Simulation summary

According to r2SCAN, tetragonal cesium perbromate (CsBrO4) (I41/amd) has a calculated density of 3.79 g/cc, an energy relative to competing phases of 256 meV atom⁻¹ and an E_coh of 2.67 eV atom⁻¹.
At the r²SCAN+rVV10 level, Y2PtI2 (P-3m1) shows a calculated density of 6.62 g/cc, an energy relative to competing phases of 37 meV atom⁻¹, an E_coh of 4.96 eV atom⁻¹ and a DOS(EF) of 0.29 per eV per atom.
At the r²SCAN+U level, orthorhombic F7 Fe2 Tl1 (Ima2) shows a calculated density of 5.13 g/cc and an energy relative to competing phases of 6 meV atom⁻¹.
At the PBE level, tetragonal Ca1 Cu2 La1 O4 (I-42m) shows a calculated density of 5.89 g/cc, an energy relative to competing phases of 85 meV atom⁻¹, an E_coh of 5.17 eV atom⁻¹ and a DOS(EF) of 0.15 per eV per atom.
According to r2SCAN, trigonal In2 Mg3 N1 (P-3m1) has a calculated density of 4.46 g/cc, an energy relative to competing phases of 72 meV atom⁻¹, an E_coh of 2.84 eV atom⁻¹ and a DOS(EF) of 0.18 per eV per atom.
According to PBEsol, orthorhombic As2 Na1 Ru2 (Pnma) has a calculated density of 6.28 g/cc and a DOS(EF) of 0.54 per eV per atom.
According to r²SCAN+rVV10, tetragonal In1 Lu1 Sn2 (P4/mmm) has a calculated density of 9.00 g/cc, an energy relative to competing phases of 48 meV atom⁻¹, an E_coh of 3.92 eV atom⁻¹ and a DOS(EF) of 0.44 per eV per atom.
According to r²SCAN+rVV10, La2Ac3Te3 (P63/mcm) has a calculated density of 8.14 g/cc, an E_coh of 4.71 eV atom⁻¹ and a DOS(EF) of 0.56 per eV per atom.
According to r2SCAN, Ca2LuRuO6 (P1) has a calculated density of 6.05 g/cc and an E_coh of 5.90 eV atom⁻¹.
According to r2SCAN, hexagonal Eu1 S5 Zr4 (P-6m2) has a calculated density of 5.95 g/cc, an energy relative to competing phases of 89 meV atom⁻¹, an E_coh of 5.86 eV atom⁻¹ and a DOS(EF) of 0.17 per eV per atom.
At the r²SCAN+U+rVV10 level, triclinic Co4 O5 (P-1) shows a calculated density of 5.38 g/cc and an energy relative to competing phases of 209 meV atom⁻¹.
According to r2SCAN, BaAu3 (P6/mmm) has a calculated density of 10.74 g/cc, an energy relative to competing phases of 44 meV atom⁻¹, an E_coh of 3.66 eV atom⁻¹ and a DOS(EF) of 0.36 per eV per atom.
According to r2SCAN, CmPtAl (Pnma) has a calculated density of 12.81 g/cc, an energy relative to competing phases of -58 meV atom⁻¹, an E_coh of 5.47 eV atom⁻¹ and a DOS(EF) of 0.46 per eV per atom.
At the r2SCAN level, Li5OsO6 (C2/m) shows a calculated density of 5.21 g/cc, an energy relative to competing phases of -84 meV atom⁻¹ and an E_coh of 4.61 eV atom⁻¹.
According to r²SCAN+D4, triclinic (C3H3N3)2(I2) (P-1) has a calculated density of 2.37 g/cc and an energy relative to competing phases of 429 meV atom⁻¹.
According to r2SCAN, orthorhombic Nb1 Si6 Ti2 (Fddd) has a calculated density of 4.65 g/cc, an energy relative to competing phases of 9 meV atom⁻¹, an E_coh of 5.40 eV atom⁻¹ and a DOS(EF) of 0.20 per eV per atom.